monolayer BiOCl on Re(0001) was studied in r²SCAN+rVV10, where its unrelaxed work of separation equals 0.513 J/m², its spacing equals 2.67 Å, its work function of the contact equals 5.13 eV and its change of vacuum level on adding the sheet equals -0.783 eV.
Within r²SCAN+SOC, SSb2Te2 (#166) (remark: The undoped crystal's own electrons and holes change the coefficient by 10 μV/K or more up to 10¹⁸ per cm³ at 300 K, up to 10¹⁹ at 600 K and up to 10¹⁹ at 900 K, and the second set's often at heavier doping and lower temperature too. Those values hang on the gap, and on giving electrons and holes the same relaxation time. r2SCAN usually makes a gap too narrow. HSE06 gives these bands a gap of 0.15 eV) is found to have a undoped conductivity over relaxation time (a, 600 K) of 0.62 ×10¹⁸ per Ω m s, a undoped conductivity over relaxation time (a, 900 K) of 1.9 ×10¹⁸ per Ω m s, a undoped conductivity over relaxation time (c, 600 K) of 0.24 ×10¹⁸ per Ω m s and a undoped conductivity over relaxation time (c, 900 K) of 0.66 ×10¹⁸ per Ω m s.